{"formula": "orthorhombic BaMgSnSb2", "sg": "Cmc21", "case": "at 300 K", "xc": "r2SCAN+rVV10", "remark": "metallic, and in good metals electrons carry most of the heat; the lattice part leaves out scattering by electrons, so may be too high", "κ_lat [W/mK]": 1.2, "lattice contribution to thermal conductivity in the isotopically pure limit [W/mK]": 1.2, "polycrystalline lattice thermal conductivity (100 nm grain size) [W/mK]": 0.92, "phononic thermal diffusivity [mm²/s]": 0.99, "CV per unit volume [MJ/(m³ K)]": 1.22, "specific-heat-weighted anharmonic phonon linewidth in percent of frequency": 2.1}
{"formula": "hexagonal BaCa3Te4", "sg": "P63/mmc", "case": "at 600 K", "xc": "r2SCAN+rVV10", "κph ∥ a [W/mK]": 1.6, "lattice thermal conductivity κl in the b direction [W/mK]": 1.6, "c-axis phonon thermal conductivity kph [W/mK]": 1.7}
{"formula": "maricite sodium iron(II) phosphate", "case": "at 300 K", "xc": "r2SCAN+U", "κph ∥ a [W/mK]": 2.5, "lattice thermal conductivity κl in the b direction [W/mK]": 4.4, "c-axis phonon thermal conductivity kph [W/mK]": 3.5}
{"formula": "tetragonal AgAlSiO4", "sg": "I-4", "case": "at 300 K", "xc": "r2SCAN meta-GGA", "κph ∥ a [W/mK]": 4.2, "lattice thermal conductivity κl in the b direction [W/mK]": 4.2, "c-axis phonon thermal conductivity kph [W/mK]": 3.7}